Computed values

GaNi2SbZr2 (space group I-42d, #122); r2SCAN; unit cell volume: 432.1 Å³; number of atoms in the cell: 24
TmNi4P2 (space group P42/mnm); r2SCAN; unit cell volume (Z = 2): 174.7 Å³
CuSn (space group P6/mmm, #191); BEEF-vdW; unit cell volume (Z = 3): 122.9 Å³
NbTaC2 (space group P4/mmm); PBE; unit cell volume: 44.97 Å³; number of formula units Z: 1
CrNi2S4 (space group I-42m, #121); rev-vdW-DF2; unit cell volume (14 atoms): 254.3 Å³
Cd5HgSe4Te2 (space group P3m1); Stillinger-Weber (force field); unit cell volume (12 atoms): 356.8 Å³
YZn3Ru2 (space group Cmmm); r2SCAN+rVV10; unit cell volume: 194.8 Å³; number of atoms in the cell: 12; volume per atom: 16.23 Å³
anti-K2NiF4-type Bi2Ca4O; WC; unit cell volume: 362.4 Å³; number of formula units Z: 2
Ti9GeO20 (space group C2/m); r2SCAN; unit cell volume: 618.0 Å³; number of atoms in the cell: 60
AlPd7 (space group Fm-3m, #225); r2SCAN; unit cell volume: 470.1 Å³; number of atoms in the cell: 32; volume per atom: 14.69 Å³
caesium sulfide (Cs2S) (space group Pnma, #62); r2SCAN+rVV10; unit cell volume: 467.8 Å³; number of formula units Z: 4; volume per atom: 38.98 Å³
XA-type CoFe2Si; PBEsol; unit cell volume (16 atoms): 169.4 Å³